DFT results

## MgZn7SSe7 (P3m1)
r2SCAN results
conventional cell volume: 364.3 Å³
number of atoms in the cell: 16
volume per atom: 22.77 Å³

## SrScCuS3 (Cmcm)
BLYP results
conventional cell volume (Z = 4): 520.1 Å³

## CoNi8Si2 (Immm)
r2SCAN results
conventional cell volume: 238.7 Å³
number of atoms in the cell: 22

## GeSb2Te4 (R3m)
rev-vdW-DF2 results
conventional cell volume (hexagonal axes, Z = 3): 654.4 Å³
volume per atom: 31.16 Å³